Calculated properties

compound; symmetry; theory; result
BiScIn₂O₆; R3; r2SCAN; "Bi-site Vzz 13.3 ×10²¹ V/m²; EFG asymmetry (Bi) 0.00; magnitude of the Bi quadrupole coupling constant 136 MHz; highest zero-field quadrupole resonance frequency of the Bi nuclei 22.7 MHz; Sc-site Vzz 1.43 ×10²¹ V/m²; EFG asymmetry (Sc) 0.00"
CuMn3I8; C2/m; r2SCAN+U+rVV10; "Cu-site Vzz 7.23 ×10²¹ V/m²; EFG asymmetry (Cu) 0.03; magnitude of the Cu quadrupole coupling constant 38.5 MHz; highest zero-field quadrupole resonance frequency of the Cu nuclei 19.2 MHz"
Y₂CuSn₆; Cmmm; r2SCAN; "Y-site Vzz 0.88 ×10²¹ V/m²; EFG asymmetry (Y) 0.53; Cu-site Vzz 0.47 ×10²¹ V/m²; EFG asymmetry (Cu) 0.75; magnitude of the Cu quadrupole coupling constant 2.49 MHz; highest zero-field quadrupole resonance frequency of the Cu nuclei 1.35 MHz"
SrY₄Au₅; P4/mmm; r2SCAN; "Sr-site Vzz -4.66 ×10²¹ V/m²; EFG asymmetry (Sr) 0.00; magnitude of the Sr quadrupole coupling constant 34.4 MHz; highest zero-field quadrupole resonance frequency of the Sr nuclei 5.73 MHz"
Sc₆C₃P; P2₁/m; r2SCAN; "P-site Vzz -2.29 ×10²¹ V/m²; EFG asymmetry (P) 0.35"
HfTiNbPd; P4mm; r2SCAN; "Hf-site Vzz 7.12 ×10²¹ V/m²; EFG asymmetry (Hf) 0.00; magnitude of the Hf quadrupole coupling constant 580 MHz; highest zero-field quadrupole resonance frequency of the Hf nuclei 124 MHz; Ti-site Vzz 1.65 ×10²¹ V/m²; EFG asymmetry (Ti) 0.00"
La₂IrGa₇; P4̄m2; r2SCAN; "La-site Vzz -3.31 ×10²¹ V/m²; EFG asymmetry (La) 0.05; magnitude of the La quadrupole coupling constant 16.5 MHz; highest zero-field quadrupole resonance frequency of the La nuclei 3.54 MHz"
Na₂PdTeO₆; P3̄1c; r2SCAN; "Na-site Vzz -0.23 ×10²¹ V/m²; EFG asymmetry (Na) 0.00; magnitude of the Na quadrupole coupling constant 0.569 MHz; highest zero-field quadrupole resonance frequency of the Na nuclei 0.284 MHz; Te-site Vzz 4.85 ×10²¹ V/m²; EFG asymmetry (Te) 0.00"